DFT results

When Cu3Sb (space group Fm-3m) is calculated with r2SCAN meta-GGA (remark: elastically unstable), the density is 8.84 g/cm^3. When Rb2TeSe4 (space group C2/m) is calculated with HSE06 + SOC, the undoped electrical conductivity over relaxation time at 900 K is 0.00073 ×10¹⁸ per Ω m s. We ran r2SCAN+rVV10 on CsGd3CCl6 (space group C2/m) and found that its Weiss temperature θ_W is -135 K. When Ca2NF (space group R-3m) is calculated with r2SCAN meta-GGA, the bandgap pressure coefficient α_P is 56.9 meV/GPa, the calculated hydrostatic deformation potential of the gap (dE_g/dlnV) is -4.18 eV, the calculated volume deformation potential of the minimum direct band gap is -4.18 eV and the hydrostatic bulk modulus is 73.4 GPa. When HfVW2 (space group F-43m) is calculated with DFT (PBEsol), the bulk modulus B is 222 GPa. We ran r2SCAN meta-GGA on La2RhCuZn4 (space group Amm2) and found that its bare intraband plasma frequency ħω_p is 3.84 eV, its lowest bare plasma energy over all polarisations is 2.97 eV, its ħω of the lowest plasmon is 12.39 eV, its total solar absorptance of an opaque surface is 40 %, its visible light transmission (VLT) through a 10 nm film is 21 % and its spectral width of the indefinite-permittivity range is 0.00 eV. We ran r2SCAN meta-GGA on BiSnF5 (space group C2/c) and found that its electron effective mass m_n* (density of states) is 1.8 m0, its effective density of states in the conduction band at 300 K is 6.1e+19 per cm³, its energy separation to the next conduction band is 0.37 eV, its valence-band hole effective mass is 1.3 m0, its valence band DOS mass is 4.4 m0 and its N_v at 300 K is 2.3e+20 per cm³. We ran r2SCAN+rVV10 on VCl3·6H2O (space group R-3c) and found that its density is 1.84 g/cm^3, its energy relative to competing phases is 6 meV per atom and its energy of cohesion is 3.68 eV per atom. We ran r2SCAN meta-GGA on AuGe2SiP4 (space group Fmm2) and found that its 3p-projected electron count per P site in the occupied bands is 3.7 and its centroid of the occupied P 3p PDOS (E_F = 0) is -4.95 eV. We ran DFT-LDA on the (100) CdHgOSe surface (space group Pca21) (10.0-Å-thick slab) (remark: doubtful: it includes the strain energy of another functional's geometry) and found that its specific surface energy is 0.48 J/m^2. We ran r2SCAN+rVV10 on Ag2BaGeS4(001)/Ba2ZrO4(001) and found that its W_sep is 0.48 J/m^2, its smallest cross-interface atomic separation is 2.22 Å and its potential step due to the interface dipole is 1.68 eV. We ran r2SCAN+rVV10 on C28H24Cd2N6O12 (space group P-1) and found that its energy offset between the first and second valence bands is 0.15 eV. When La5Cu (space group P4/mmm) is calculated with DFT (PBEsol), the N(E) within ~0.4 eV of E_F is 1.351 states/eV per atom and the ω_max(Γ) of the simulation cell is 115.9 cm-1. We ran r2SCAN meta-GGA on Nb2Ir2GaSb (space group I-42d) (absolute temperature 600 K) and found that its third-order force as a percentage of the second-order force for classical thermal displacements is 17, its percentage of the inverse lifetime of heat-carrying phonons due to four-phonon collisions is 7 and its coherence contribution to lattice thermal conductivity in percent is 4. When Y2VO4(PO4) (space group I-4m2) is calculated with r2SCAN meta-GGA, the elastic tensor component C11 is 256 GPa, the elastic tensor component C12 is 40.7 GPa, the elastic tensor component C13 is 92.0 GPa, the elastic tensor component C33 is 351 GPa, the elastic tensor component C44 is 56.5 GPa and the elastic tensor component C66 is 17.3 GPa. When YMgPtAg (space group F-43m) is calculated with r2SCAN meta-GGA, the bulk modulus B is 94 GPa. We ran r2SCAN meta-GGA on V4TcO8 (space group R3m) and found that its bulk modulus B is 154 GPa. We ran PET-OMAD-S (machine-learned potential) on InAl2As2Sb (space group Cm) (at the lattice parameters of InAl2P2Sb) and found that its bulk modulus B is 79 GPa. We ran r2SCAN+U+rVV10 on VO(OH)2 (space group C2/c) and found that its K/G is 1.64, its longitudinal sound velocity is 6.60 km/s, its v_t is 3.82 km/s, its average sound velocity is 4.24 km/s, its Debye characteristic temperature is 623 K and its κ_min is 1.9 W/mK. We ran DD-RSH-CAM on a substitutional Li impurity at the Zn site in BeZnSi2As4 (space group I-4) and found that its (-1/0) CTL above the VBM is 0.05 eV and its (-1/0) CTL below the CBM is 1.71 eV. When Ca2Zn3GaAl4 (space group P-4m2) is calculated with r2SCAN meta-GGA, the magnitude of C_Q(Ga) is 19.0 MHz and the frequency of the uppermost Ga NQR line is 9.50 MHz. When C on Si's site next to Ga on Si's site in alpha-quartz SiO2 (space group P3221) is calculated with HSE06 hybrid DFT, the (-1/0) CTL above the VBM is 2.11 eV and the (-1/0) CTL below the CBM is 5.67 eV. We ran r2SCAN meta-GGA on PtInSb (space group P4/nmm) and found that its avg. Bader vol. (Pt) is 24.5 Å3, its avg. Bader vol. (In) is 20.1 Å3 and its avg. Bader vol. (Sb) is 23.6 Å3. When BaCa2WN4 (space group Pmn21) is calculated with r2SCAN meta-GGA, the Kurtz–Perry effective second-harmonic generation coefficient d_KP is 6.99 pm/V, the d_max for E(2ω) ∥ E(ω) is 9.10 pm/V and the Miller's delta is 0.124 pm/V. When Ta2Ni2Ir (space group P4/mbm) is calculated with r2SCAN meta-GGA, the worst-axis ρ_0λ is 35.2 ×10⁻¹⁶ Ω m². When CuNi4O5 (space group C2/m) is calculated with r2SCAN+U+rVV10, the bulk modulus B is 213 GPa. When RhIrCuSi (space group F-43m) is calculated with r2SCAN meta-GGA, the electronic density of states N(E_F) with SO coupling is 0.32 per eV per atom and the atomisation energy per atom including spin-orbit effects is 5.51 eV per atom. We ran r2SCAN meta-GGA on Nb4O5 (space group P42/nmc) and found that its electron effective mass m* is 2.70 m0. When Sn4O7 (space group P21/c) is calculated with HSE06 hybrid DFT, the calculated E_gap is 1.43 eV. We ran r2SCAN meta-GGA on Y3ZnS2 (space group Immm) and found that its magnitude of C_Q(S) is 0.632 MHz and its frequency of the uppermost S NQR line is 0.355 MHz. We ran r2SCAN meta-GGA on Mg2Ag4ZnGa2 (space group C2/m) and found that its spectral width of the indefinite-permittivity range is 0.00 eV and its average interband contribution to Im(ε) in the 800–2500 nm range is 65. When amorphous (SiO2)0.663(P2O5)0.093(TiO2)0.174(La2O3)0.07 is calculated with r2SCAN meta-GGA (remark: a learned potential made the glass), the static relative permittivity ε_r is 6.852.